{"formula": "film of L12 VRh3(100) on titanium dioxide (112) (I4_1/amd)", "xc": "r2SCAN+rVV10", "remark": "this method failed a lab check: work of separation", "separation work [J/m^2]": 2.52}
{"formula": "Sr3Pt7Al2", "sg": "R-3m", "xc": "DFT-r2SCAN", "enthalpy of formation [eV atom⁻¹]": -1.03}
{"formula": "P4/mmm TiAlN2(001) [rock salt (100)] on P63mc InN(11-20)", "xc": "r2SCAN+rVV10", "minimum interfacial distance [angstrom]": 1.88, "potential step due to the interface dipole [eV]": -2.66}
{"formula": "MgTi5Pt6", "sg": "Immm", "xc": "DFT-r2SCAN", "atomic volume [Å³ per atom]": 15.4}
{"formula": "Ba3Zn2Sn4", "sg": "C2/m", "case": "-1% biaxial strain in the (001) plane", "xc": "DFT-PBEsol", "atomic volume [Å³ per atom]": 31.0}
{"formula": "Mg2SiO4 (dimagnesium silicate)", "sg": "P-3m1, no. 164", "case": "holes", "xc": "r2SCAN + spin-orbit coupling", "Seebeck coefficient at 900 K and a carrier concentration of 1e+18 cm⁻³ [μV/K]": 811, "Seebeck coefficient at 900 K and a carrier concentration of 1e+19 cm⁻³ [μV/K]": 613, "Seebeck coefficient at 900 K and a carrier concentration of 1e+20 cm⁻³ [μV/K]": 415, "Seebeck coefficient at 900 K and a carrier concentration of 1e+21 cm⁻³ [μV/K]": 221}
{"formula": "Ca2TiPt3Si4", "sg": "P-4m2, no. 115", "xc": "DFT-r2SCAN", "nearest-neighbour Pt–Si distance [angstrom]": 2.42, "nearest-neighbour Ti–Si distance [angstrom]": 2.54, "nearest-neighbour Ca–Si distance [angstrom]": 3.13}
{"formula": "TlCrO4F", "sg": "C2/m, no. 12", "xc": "DFT-r2SCAN", "enthalpy of formation [eV atom⁻¹]": -1.53}
{"formula": "CsNpPuO6", "sg": "C2/m, no. 12", "xc": "r2SCAN+U", "saturation magnetic polarisation J_s [T]": 0.20}
{"formula": "Cu2MgSn3S8", "sg": "R-3m, no. 166", "case": "300 K", "xc": "DFT-r2SCAN", "median mean free path of heat-carrying phonons [nm]": 88, "median velocity of the phonons responsible for heat conduction [km/s]": 2.5, "κ-weighted median phonon relaxation time [ps]": 35}
{"formula": "2D heterostructure antimonene/BiClTe", "xc": "r2SCAN+rVV10", "binding energy between the layers [meV Å⁻²]": 11.38, "interlayer distance [angstrom]": 3.76}
{"formula": "Si5O(AsO4)6", "sg": "R-3, no. 148", "xc": "r2SCAN, harmonic", "r2SCAN wavenumber of the lowest Γ-point optical phonon (negative when imaginary) [cm⁻¹]": 92, "r2SCAN maximum zone-center phonon frequency without the nonanalytic correction [cm⁻¹]": 1176, "min. cell-doubling phonon freq. (r2SCAN, imaginary as negative) [cm⁻¹]": 55, "phonon ω_min (r2SCAN, negative if imaginary, else 0) [cm⁻¹]": 0, "highest lattice vibrational frequency from the r2SCAN meta-GGA [cm⁻¹]": 1197, "average phonon frequency ⟨ω⟩ calculated with r2SCAN [cm⁻¹]": 495}
{"formula": "Ta6Mo", "sg": "I4/mmm, no. 139", "xc": "DFT-r2SCAN", "unscreened Drude ħω_p [eV]": 7.48, "unscreened plasma energy (minimum over polarisation directions) [eV]": 6.39, "lowest bulk plasmon energy [eV]": 22.50, "plasmonic quality factor −ε_1/ε_2 at 633 nm": 0.06, "percentage of solar radiation absorbed by an opaque slab [%]": 34, "visible transmittance T_vis at a film thickness of 10 nm [%]": 31}
{"formula": "Pd2Ge", "sg": "P31m, no. 157", "case": "Ag-for-Ge substitution (site 2 of 2), sublattice concentration 1/9", "xc": "DFT-r2SCAN", "D(E) averaged from about 0.4 eV below to about 0.4 eV above E_F [states/eV per atom]": 0.308}
{"formula": "AgGaS2 (silver gallium disulfide)", "sg": "R3m, no. 160", "xc": "DFT-r2SCAN", "remark": "doubtful", "one-third of the trace of the high-frequency dielectric tensor": 8.127, "directionally averaged long-wavelength refractive index": 2.851, "observed": "AgGaS2 (chalcopyrite, I-42d): electronic permittivity 5.7, refractive index 2.4"}
{"formula": "Mg2NbRh4In", "sg": "P4/mmm, no. 123", "xc": "DFT-r2SCAN", "electron-phonon resistivity at 300 K [μΩ-cm]": 11.4}
{"formula": "C12H11CdCl2N5O3", "sg": "P-1, no. 2", "xc": "r2SCAN+rVV10", "mean Bader basin volume V_Bader of Cd [Å³]": 15.9, "mean Bader basin volume V_Bader of C [Å³]": 9.2, "mean Bader basin volume V_Bader of O [Å³]": 17.4, "mean Bader basin volume V_Bader of N [Å³]": 11.1, "mean Bader basin volume V_Bader of H [Å³]": 6.0, "mean Bader basin volume V_Bader of Cl [Å³]": 31.2}
{"formula": "K3Ag2NiF9", "sg": "P-3m1, no. 164", "xc": "r2SCAN+U", "magnetic moment at the Ag site [μB]": 0.53, "magnetic moment at the Ni site [μB]": -1.62}
{"formula": "CaIrAl5", "sg": "P4/mmm, no. 123", "xc": "DFT-r2SCAN", "bulk elastic modulus [GPa]": 92}
{"formula": "SnS2 (stannic sulfide)", "sg": "R-3m, no. 166", "case": "+0.5% (10-10) biaxial strain", "xc": "HSE06+D3(BJ)", "calculated minimum direct band gap [eV]": 2.529, "observed": "unstrained SnS2 (CdI2 type (C6), P-3m1): smallest direct gap 2.88 eV (direct transition, optical absorption)"}
{"formula": "Mg4HfNb3N8", "sg": "R-3m, no. 166", "xc": "DFT-r2SCAN", "Hf-5d N(E_F) per eV per Hf atom": 0.22, "Nb-4d N(E_F) per eV per Nb atom": 0.79, "N-2p N(E_F) per eV per N atom": 0.14}
{"formula": "Mg6PdAg3", "sg": "P2_1/m, no. 11", "xc": "DFT-r2SCAN", "enthalpy of formation [eV atom⁻¹]": -0.27}
{"formula": "K2SrGaBr5", "sg": "Cmc21", "xc": "r2SCAN+rVV10", "mean Bader basin volume V_Bader of K [Å³]": 22.8, "mean Bader basin volume V_Bader of Sr [Å³]": 19.4, "mean Bader basin volume V_Bader of Ga [Å³]": 26.6, "mean Bader basin volume V_Bader of Br [Å³]": 43.5}
{"formula": "La4InSnN", "sg": "Cmcm, no. 63", "xc": "DFT-r2SCAN", "plasma frequency [eV]": 1.45, "r.m.s. Fermi speed [×10⁵ m/s]": 2.30, "ρ_0λ product [×10⁻¹⁶ Ω m²]": 57.7, "minimum plasma frequency [eV]": 1.37, "ω_p,max [eV]": 1.49, "resistivity scaling figure of merit ρλ for the best axis [×10⁻¹⁶ Ω m²]": 55.2}